Computed values

GFN1-xTB (tight binding) predicts that rhombohedral ordered In0.4Ga0.6N (R3m) has a cell volume V (hexagonal axes, 30 atoms) of 433.8 Å³.

rev-vdW-DF2 gives orthorhombic germanium difluoride (Pnma) a cell volume V of 191.6 Å³ and a number of atoms in the cell of 12.

r2SCAN+rVV10 predicts that TlCu3S2 (P-3m1) has a cell volume V of 132.2 Å³ and a number of formula units Z of 1.

r2SCAN+rVV10 gives monoclinic As4Hg3O8 (P21/c) a cell volume V of 578.1 Å³ and a number of formula units Z of 2.

HSE06 hybrid DFT predicts that CsCdBiCl6 (P312) has a cell volume V of 332.1 Å³, a number of atoms in the cell of 9 and a volume per atom of 36.90 Å³.

DFT (PBE) gives LiAg2Ge (Fm-3m) a cell volume V of 266.5 Å³, a number of atoms in the cell of 16 and a volume per atom of 16.65 Å³.

EAM (force field) gives WMo5 (C2/m) a cell volume V of 188.5 Å³, a number of formula units Z of 2 and a volume per atom of 15.71 Å³.

DFT (PBEsol) gives cubic Cl6Cs2LiLu (Fm-3m) a cell volume V (Z = 4) of 1089 Å³.